With LDA, we obtain for FeTi2N (space group P63/mmc) (lattice parameters set to Hf2FeN values) a total magnetic moment per atom of 0.27 μB/atom.
Calculations on SnAl2Mn (space group P4/mmm) with r²SCAN yield a total magnetic moment per atom of 0.97 μB/atom.
With r2SCAN+rVV10, we obtain for NbV2Se2 (space group I4/mmm) (remark: the magnetic order is undecided) a total magnetic moment per atom of 0.00 μB/atom.
With r²SCAN, we obtain for KPa2ScP4 (space group R-3m) a total magnetic moment per atom of 0.00 μB/atom.